First-principles data

Task: estimate the r2SCAN meta-GGA result for A15 Nb$_3$Sb(100) (Nb-terminated, with Nb$_2$Sb beneath).
Answer: electron work function 3.59 eV

Q: What does r2SCAN meta-GGA give for Zr$_5$Sb$_3$(001) [Pnma] (terminated by a half layer of Sb, with Sb beneath)?
A: The electron work function is 4.07 eV.

Task: estimate the r2SCAN meta-GGA result for Lu$_2$Ni$_3$B$_6$(110) [Cmmm] (terminated by 2 B, with Lu beneath).
Answer: electron work function 4.59 eV

Task: estimate the r2SCAN meta-GGA result for the (011) surface of NiPtSi2 [P21/m] (no spin).
Answer: electron work function 4.87 eV